Calculated properties

We ran DFT (PBEsol) on Rh2Co3 intermetallic in No. 69 and found that its net magnetic moment is 1.19 μB/atom.

When NaCu2O3 in Pmmn is calculated with r2SCAN meta-GGA, the net magnetic moment is 0.00 μB/atom.